Q: What does r²SCAN+rVV10 with HSE06 band edges give for Ge vacancy in K4GeSe4 (space group P-43n) (site 6c at 0.25 0.5 0) (remark: further charges may be stable)?
A: The full width at half maximum of the emission band at room temperature for electron capture at charge +1 is 0.45 eV.

Task: estimate the r²SCAN+rVV10 with HSE06 band edges result for Ti on Al's site in dehydroxylated pyrophyllite (Al2Si4O11) (space group P-1).
Answer: luminescence band width at room temperature for capture of a hole by the defect with charge 0 0.80 eV